We ran r2SCAN+rVV10 on Rb2Pb2PaS6 (C2/m) and found that its real relative permittivity (n² − k²) at 633 nm is 5.8 and its absorptive part ε2 of the complex permittivity for 633 nm light is 0.27.
When Ta2NbW (P4/mmm) is calculated with r²SCAN, the real relative permittivity (n² − k²) at 633 nm is -1.9 and the absorptive part ε2 of the complex permittivity for 633 nm light is 14.
When Ti2GeSi (No. 38) is calculated with r²SCAN, the real relative permittivity (n² − k²) at 633 nm is 1.7 and the absorptive part ε2 of the complex permittivity for 633 nm light is 19.
We ran r²SCAN on Ti3SnC (No. 63) and found that its real relative permittivity (n² − k²) at 633 nm is 5.2 and its absorptive part ε2 of the complex permittivity for 633 nm light is 15.